DFT results

With LDA, we obtain for a neutral Li interstitial in SiSn (Fmmm) (48-atom cell) a DOS within ~0.4 eV of E<sub>F</sub> of 0.191 states/eV per atom.

Calculations on a substitutional Co impurity at the Pd site in ScPdAg (I4mm) (1 in 9) with HSE yield a DOS within ~0.4 eV of E<sub>F</sub> of 0.444 states/eV per atom, a spin polarization around the Fermi energy of -0.19 %, a total spin magnetic moment of the cell of 1.523 μ_B and a highest spin moment of any atom of 2.000 μ_B.

With r2SCAN+D3(BJ), we obtain for NbW<sub>3</sub>S<sub>4</sub>Se<sub>4</sub> (P-6m2) (-3% biaxial strain in the (0001) plane) a DOS within ~0.4 eV of E<sub>F</sub> of 0.254 states/eV per atom, a strain energy of 30.60 meV atom⁻¹ and an average in-plane stress (tensile positive) of -8.401 GPa.

With TM, we obtain for Pt substituting for Pd (4-fold site) in Ca2MgPd3As4 (P-4m2) (1 in 12) a DOS within ~0.4 eV of E<sub>F</sub> of 0.363 states/eV per atom.

Calculations on SnSi<sub>7</sub>C<sub>3</sub>Ge<sub>5</sub> (R3m) (+2.25% shear strain between [1-100] and [11-20]) with r²SCAN yield a DOS within ~0.4 eV of E<sub>F</sub> of 0.088 states/eV per atom, a strain energy of 1.717 meV atom⁻¹ and a shear stress σ<sub>s</sub> of 1.319 GPa.

Calculations on Zn substituting for In (9-fold site) in Y3PtIn5 (P31m) (1 in 15) with r2SCAN+rVV10 yield a DOS within ~0.4 eV of E<sub>F</sub> of 0.297 states/eV per atom.

With HSE, we obtain for a neutral Al antisite on the Y site in YPdGa<sub>2</sub>Al<sub>4</sub> (P4/mmm) (32-atom cell) a DOS within ~0.4 eV of E<sub>F</sub> of 0.218 states/eV per atom.

Calculations on a substitutional In impurity at the Au site (site 4 of 5) in Sr<sub>4</sub>Au<sub>5</sub>Ge<sub>3</sub> (Cm) (1 in 15) with HSE yield a DOS within ~0.4 eV of E<sub>F</sub> of 0.269 states/eV per atom.

Calculations on the neutral In self-interstitial in Sc<sub>2</sub>RhIn<sub>8</sub> (P4/mmm) (33-atom cell) with SCAN+rVV10 yield a DOS within ~0.4 eV of E<sub>F</sub> of 0.395 states/eV per atom.

With r²SCAN, we obtain for tetragonal Nb<sub>5</sub>Ge<sub>3</sub> a DOS within ~0.4 eV of E<sub>F</sub> of 0.414 states/eV per atom.

With SCAN, we obtain for In2PAs (P-3m1) (P-3m1 order with 12% unlike pairs) a DOS within ~0.4 eV of E<sub>F</sub> of 0.345 states/eV per atom.

With BLYP, we obtain for LaPdGeN (P4/nmm) a DOS within ~0.4 eV of E<sub>F</sub> of 0.397 states/eV per atom.